Ca2MgO3 in P-3m1
functional: DFT (PBEsol)
lowest zone-center optical phonon frequency (negative if imaginary): 162.8 cm-1
average ε_∞: 3.748
directionally averaged long-wavelength refractive index: 1.936
linear birefringence (e-ray index minus o-ray index): -0.003

amorphous Hf0.58Ti0.21Si0.11Y0.1O1.95
functional: r2SCAN+rVV10
remark: a learned potential made the glass
volumetric mass density: 7.18 g cm⁻³

tetragonal BaGeAs2 in I-42d
functional: r2SCAN+rVV10
mean Ba on-site force constant: 54 N/m
mean Ge on-site force constant: 166 N/m
mean As on-site force constant: 118 N/m

orthorhombic Sr2Pt3In5 in Cmc21
functional: r2SCAN meta-GGA
mean Bader atomic volume of strontium: 18.2 Å³
mean Bader atomic volume of platinum: 28.1 Å³
mean Bader atomic volume of indium: 22.0 Å³